DFT results

amorphous Hf14.3Si11.2Al9.4O65.1; r2SCAN+rVV10 (remark: a learned potential made the glass); vibrational entropy at 300 K 2.00 k_B per atom; zero-point energy 85.4 meV/atom
TiHf2 (space group Cmmm); PBEsol+DMFT (remark: doubtful: differences from other cells or methods may come from unequal k-meshes, smearings or other settings); electronic heat capacity coefficient γ 16.353 mJ/(mol K²)
KCuTe (space group P63/mmc); r2SCAN+rVV10; isochoric heat capacity (50 K) 34.8 J/(mol K); isochoric heat capacity (100 K) 58.8 J/(mol K); isochoric heat capacity (200 K) 70.2 J/(mol K); isochoric heat capacity (298 K) 72.6 J/(mol K); isochoric heat capacity (600 K) 74.4 J/(mol K); isochoric heat capacity (1000 K) 74.7 J/(mol K)
LaScPd2Ga2, (10-10) film, about 12 Å thick, with In for the outermost Ga; PBEsol+DMFT; electronic heat capacity coefficient γ 11.766 mJ/(mol K²)
YMg3Rh4 (space group P4/mmm); r²SCAN; energy above hull 6 meV/atom; cohesive energy 4.46 eV/atom; states at Fermi level 0.47 per eV per atom; unenhanced Sommerfeld coefficient 8.88 mJ/(mol K²); density 7.42 g/cm³
Nb2GaC MAX phase (space group P63/mmc); PBEsol+DMFT; electronic heat capacity coefficient γ 4.536 mJ/(mol K²)
rocksalt SnTe (space group Fm-3m); r2SCAN+rVV10, quasi-harmonic to first order, at constant pressure, with the electrons' part, if any; heat capacity at constant pressure at 300 K by r2SCAN 52.2 J/(mol K) [measured: heat capacity 12.422 cal/(mol K) (298 K)]
Ti6NbRu5 (space group Immm); r²SCAN; energy above hull 56 meV/atom; cohesive energy 6.15 eV/atom; states at Fermi level 0.66 per eV per atom; unenhanced Sommerfeld coefficient 18.8 mJ/(mol K²); density 8.27 g/cm³
amorphous Al20.7Ta13.8O65.5; r2SCAN+rVV10 (remark: a learned potential made the glass); vibrational entropy at 300 K 2.01 k_B per atom; zero-point energy 82.2 meV/atom
Ni2CuTe2S4 (space group Cm); PBEsol+DMFT; electronic heat capacity coefficient γ 13.302 mJ/(mol K²)
Ca3SiO5 (space group P63mc); r²SCAN; vibrational entropy (50 K) 7.2 J/(mol K); vibrational entropy (100 K) 35.1 J/(mol K); vibrational entropy (200 K) 105.3 J/(mol K); vibrational entropy (298 K) 165.6 J/(mol K); vibrational entropy (600 K) 297.9 J/(mol K); vibrational entropy (1000 K) 405.9 J/(mol K) [measured: Ca3SiO5 (trigonal, R-3m): standard entropy 168.6 J/(mol K) (298 K)]
Ga2RuIr (space group Fm-3m); PBEsol+DMFT; electronic heat capacity coefficient γ 2.676 mJ/(mol K²)